MnGeI [P-3m1] was studied in r2SCAN+rVV10, where its conventional cell volume (6 atoms) equals 151.1 Å³.
CrZnTe2 [R-3m, No. 166] was studied in GGA-PBEsol (remark: not the ground state), where its cell volume V (hexagonal axes, Z = 3) equals 266.3 Å³.
Within PET-OMAD-S+D3(BJ) (machine-learned potential), HfZrS4 [C2/m, No. 12] is found to have a unit cell volume of 488.5 Å³ and a number of atoms in the cell of 24.
NiCu [Pm-3m, No. 221] was studied in r²SCAN, where its unit cell volume equals 21.89 Å³, its number of atoms in the cell equals 2 and its volume per atom equals 10.94 Å³.
SrIn4 [I4/mmm, No. 139] was studied in r2SCAN+rVV10, where its unit-cell volume (10 atoms) equals 286.5 Å³.
Np3Ni8Zn [R3m, No. 160] was studied in r²SCAN, where its cell volume (hexagonal axes, Z = 3) equals 512.6 Å³.
strontium carbonate [P-62c, No. 190] was studied in r²SCAN, where its unit-cell volume (20 atoms) equals 308.0 Å³.
YZn2Al [P6_3/mmc, No. 194] was studied in r2SCAN+SOC, where its unit cell volume equals 150.8 Å³ and its number of formula units Z equals 2.
Mo3W3Pt2 [C2, No. 5] was studied in GGA-PBEsol, where its cell volume equals 246.4 Å³ and its number of formula units Z equals 2.
Within MS0, K5RbOTe2 [I4mm, No. 107] is found to have a conventional cell volume of 634.1 Å³, a number of atoms in the cell of 18 and a volume per atom of 35.23 Å³.
Within AM05, LaPt2As2 [I4/mmm, No. 139] is found to have a unit-cell volume of 199.1 Å³ and a number of atoms in the cell of 10.
Sc2AlGaN4 [R3m, No. 160] was studied in r2SCAN+D3(BJ), where its cell volume V (hexagonal axes) equals 239.7 Å³ and its number of formula units Z equals 3.
Ti2Fe3P2 [R3m, No. 160] was studied in HSE, where its cell volume V (hexagonal axes, Z = 3) equals 244.9 Å³.
inverse perovskite Sr3NSb was studied in SCAN, where its cell volume (5 atoms) equals 139.6 Å³ and its volume per atom equals 27.92 Å³.
LiTi2B2H2 [R-3m, No. 166] was studied in GGA-PBEsol, where its cell volume V (hexagonal axes, 21 atoms) equals 185.2 Å³ and its volume per atom equals 8.820 Å³.
Na2Zn3(SeO3)4 [C2/c] was studied in vdW-DF2, where its unit-cell volume equals 1295 Å³, its number of atoms in the cell equals 84 and its volume per atom equals 15.42 Å³.
GaAlO3 [R-3] was studied in GGA-PBEsol, where its volume of the unit cell (hexagonal axes) equals 274.5 Å³ and its number of atoms in the cell equals 30.
Sr2Pd3PtBi4 [P-4m2, No. 115] was studied in r2SCAN+rVV10, where its conventional cell volume equals 251.9 Å³ and its number of formula units Z equals 1.
Ti2GeO6 [C2, No. 5] was studied in r²SCAN, where its unit cell volume (18 atoms) equals 295.1 Å³.
Within r²SCAN, Y3Au2Al7 [Cmmm, No. 65] is found to have a unit cell volume (Z = 2) of 483.8 Å³.
Within GGA-PBEsol, rock-salt NaF [Fm-3m] is found to have a conventional cell volume of 99.60 Å³, a number of atoms in the cell of 8 and a volume per atom of 12.45 Å³.
Within LDA, A15 Ti3Ir is found to have a volume of the conventional unit cell (8 atoms) of 118.5 Å³.
KTi2VSb5 [Cmmm] was studied in r2SCAN+rVV10, where its conventional cell volume (Z = 2) equals 481.7 Å³.
Within r²SCAN, Ga2Sn2S5 [Pna2_1, No. 33] is found to have a cell volume of 872.3 Å³, a number of atoms in the cell of 36 and a volume per atom of 24.23 Å³.